{"formula": "ordered Mg0.25Zn0.75O", "sg": "Cmmm", "case": "uniaxially strained by -0.8% along [100]", "xc": "rigid-ion Morse (force field)", "E_strain [meV atom⁻¹]": 0.523, "longitudinal stress in uniaxial tension (+) or compression (−) [GPa]": -2.324}
{"formula": "wolframite InTaO4", "sg": "P2/c", "case": "+1% biaxial strain in the (001) plane, other dimensions held", "xc": "vdW-DF3-opt1", "E_strain [meV atom⁻¹]": 2.478, "mean in-plane stress σ_∥ (positive = tensile) [GPa]": 3.883}
{"formula": "CaCuTeF", "sg": "P4/nmm", "case": "biaxial ε_∥ = -0.75%, (001) plane", "xc": "LAK", "E_strain [meV atom⁻¹]": 0.724, "mean in-plane stress σ_∥ (positive = tensile) [GPa]": -0.749}
{"formula": "YScAu2Ge2", "sg": "P3m1", "case": "+1.6% (0001) biaxial strain, out-of-plane dimension fixed", "xc": "PET-OMat-S (machine-learned potential)", "E_strain [meV atom⁻¹]": 7.868, "mean in-plane stress σ_∥ (positive = tensile) [GPa]": 3.753}
{"formula": "LiIrTe2", "sg": "P-3m1", "case": "[11-20], [1-100] shear strain component = +4.5%", "xc": "r2SCAN+SOC", "E_strain [meV atom⁻¹]": 7.372, "shear stress [GPa]": 2.370}
{"formula": "GaAlSe3", "sg": "Cmc2_1", "case": "uniaxially strained by +2% along [001]", "xc": "r2SCAN+D3(BJ)", "E_strain [meV atom⁻¹]": 3.431, "longitudinal stress in uniaxial tension (+) or compression (−) [GPa]": 2.434}
{"formula": "ordered Hg0.4Zn0.6S", "sg": "R3m", "case": "uniaxially strained by -1% along [11-20]", "xc": "DFT (PBEsol)", "E_strain [meV atom⁻¹]": 0.436, "longitudinal stress in uniaxial tension (+) or compression (−) [GPa]": -0.648}
{"formula": "ordered Ge0.125Si0.875", "sg": "P-43m", "case": "uniaxially strained by -1.2% along [111]", "xc": "r2SCAN meta-GGA", "E_strain [meV atom⁻¹]": 1.781, "longitudinal stress in uniaxial tension (+) or compression (−) [GPa]": -2.292}
{"formula": "HfRe2S3Se2Te", "sg": "Cm", "case": "-2.4% biaxial strain in the (001) plane, other dimensions held", "xc": "rev-vdW-DF2", "remark": "doubtful: two programs disagree under rev-vdW-DF2", "E_strain [meV atom⁻¹]": 15.96}
{"formula": "alpha-PbO", "case": "[100], [001] shear strain component = +6.75%", "xc": "r2SCAN+rVV10", "E_strain [meV atom⁻¹]": 6.029, "shear stress [GPa]": 1.436}
{"formula": "C6FI2N3O6", "sg": "C2", "case": "+1% uniaxial strain along [001]", "xc": "r2SCAN+D3(BJ)", "E_strain [meV atom⁻¹]": 0.047, "longitudinal stress in uniaxial tension (+) or compression (−) [GPa]": 0.085}
{"formula": "15R-ZnS", "case": "biaxial ε_∥ = +4.5%, (0001) plane", "xc": "PET-MAD-S 1.6 (machine-learned potential)", "E_strain [meV atom⁻¹]": 35.35, "mean in-plane stress σ_∥ (positive = tensile) [GPa]": 6.038}
{"formula": "Li6UO6", "sg": "R-3m", "case": "uniaxially strained by +1% along [1-100]", "xc": "DFT (PBEsol)", "E_strain [meV atom⁻¹]": 0.352, "longitudinal stress in uniaxial tension (+) or compression (−) [GPa]": 1.003}
{"formula": "Sc2CH2", "sg": "P-3m1", "case": "+1% biaxial strain in the (0001) plane", "xc": "PET-OMat-S (machine-learned potential)", "E_strain [meV atom⁻¹]": 1.654, "mean in-plane stress σ_∥ (positive = tensile) [GPa]": 2.440}
{"formula": "HgTa2O6", "sg": "P4_2/mnm", "case": "biaxial ε_∥ = +3%, (001) plane", "xc": "TM", "E_strain [meV atom⁻¹]": 15.69, "mean in-plane stress σ_∥ (positive = tensile) [GPa]": 6.746}
{"formula": "ordered Ge0.6Si0.4", "sg": "R-3m", "case": "biaxial ε_∥ = +1.5%, (0001) plane", "xc": "GFN1-xTB (tight binding)", "E_strain [meV atom⁻¹]": 4.858, "mean in-plane stress σ_∥ (positive = tensile) [GPa]": 2.161}
{"formula": "ordered In0.6Al0.4As0.4Sb0.6", "sg": "Cm", "case": "biaxial ε_∥ = -2%, (001) plane", "xc": "DFT (PBEsol)", "E_strain [meV atom⁻¹]": 6.577, "mean in-plane stress σ_∥ (positive = tensile) [GPa]": -1.800}
{"formula": "B3NP2", "sg": "Imm2", "case": "uniaxially strained by +1.5% along [010]", "xc": "PET-MAD-S 1.6 (machine-learned potential)", "E_strain [meV atom⁻¹]": 3.132, "longitudinal stress in uniaxial tension (+) or compression (−) [GPa]": 7.018}
{"formula": "Fe2NiB", "sg": "I-4", "case": "+1.5% uniaxial strain along [100]", "xc": "PET-OMat-S (machine-learned potential)", "E_strain [meV atom⁻¹]": 0.707, "longitudinal stress in uniaxial tension (+) or compression (−) [GPa]": 1.555}
{"formula": "Bi2Te3", "sg": "P-3m1", "case": "biaxial ε_∥ = -2%, (0001) plane", "xc": "PET-OMAD-S+D3(BJ) (machine-learned potential)", "E_strain [meV atom⁻¹]": 4.708, "mean in-plane stress σ_∥ (positive = tensile) [GPa]": -1.114}
{"formula": "Mg2ScPd2", "sg": "C2/m", "case": "-0.8% uniaxial strain along [001]", "xc": "PET-OMAD-S (machine-learned potential)", "E_strain [meV atom⁻¹]": 0.000, "longitudinal stress in uniaxial tension (+) or compression (−) [GPa]": 0.010}
{"formula": "YScIn2N4", "sg": "Pmm2", "case": "uniaxially strained by -3% along [001]", "xc": "MS1", "E_strain [meV atom⁻¹]": 11.71, "longitudinal stress in uniaxial tension (+) or compression (−) [GPa]": -9.332}
{"formula": "WZ InP", "case": "uniaxially strained by -0.8% along [11-20]", "xc": "DFT (PBEsol)", "E_strain [meV atom⁻¹]": 0.449, "longitudinal stress in uniaxial tension (+) or compression (−) [GPa]": -0.710}
{"formula": "Ca5Bi2O2", "sg": "P4/mmm", "case": "+3.6% biaxial strain in the (001) plane", "xc": "BLYP", "E_strain [meV atom⁻¹]": 20.69, "mean in-plane stress σ_∥ (positive = tensile) [GPa]": 3.527}
{"formula": "Mg3BN3", "sg": "P4/mmm", "case": "+2% uniaxial strain along [001], other dimensions held", "xc": "DFT (PBEsol)", "E_strain [meV atom⁻¹]": 3.138, "longitudinal stress in uniaxial tension (+) or compression (−) [GPa]": 5.073}
{"formula": "Ba3Ag3AuIn2", "sg": "Cm", "case": "+1% (100) biaxial strain, out-of-plane dimension fixed", "xc": "PET-OMat-S (machine-learned potential)", "E_strain [meV atom⁻¹]": 1.485, "mean in-plane stress σ_∥ (positive = tensile) [GPa]": 0.751}
{"formula": "Li2ThSnSe4", "sg": "P2/m", "case": "biaxial ε_∥ = -2%, (001) plane", "xc": "DFT (PBEsol)", "E_strain [meV atom⁻¹]": 4.523, "mean in-plane stress σ_∥ (positive = tensile) [GPa]": -1.551}
{"formula": "2H-WSe2", "case": "biaxial ε_∥ = +1.5%, (0001) plane", "xc": "GFN1-xTB (tight binding)", "E_strain [meV atom⁻¹]": 5.231, "mean in-plane stress σ_∥ (positive = tensile) [GPa]": 2.894}
{"formula": "ZnAl2SnO6", "sg": "P-3m1", "case": "+2.4% (0001) biaxial strain, out-of-plane dimension fixed", "xc": "vdW-DF2", "E_strain [meV atom⁻¹]": 14.08, "mean in-plane stress σ_∥ (positive = tensile) [GPa]": 7.597}
{"formula": "rock-salt ZnO", "sg": "Fm-3m", "case": "-1.5% uniaxial strain along [111]", "xc": "r2SCAN+D4", "E_strain [meV atom⁻¹]": 1.671, "longitudinal stress in uniaxial tension (+) or compression (−) [GPa]": -3.670}
{"formula": "Pd10InHgSe2", "sg": "I4/mmm", "case": "+2% (001) biaxial strain, out-of-plane dimension fixed", "xc": "PET-MAD-S 1.6 (machine-learned potential)", "E_strain [meV atom⁻¹]": 10.81, "mean in-plane stress σ_∥ (positive = tensile) [GPa]": 5.008}
{"formula": "Cs2SrPb2Se4", "sg": "C2/m", "case": "-1.5% (001) biaxial strain, out-of-plane dimension fixed", "xc": "r2SCAN+rVV10", "E_strain [meV atom⁻¹]": 2.938, "mean in-plane stress σ_∥ (positive = tensile) [GPa]": -0.909}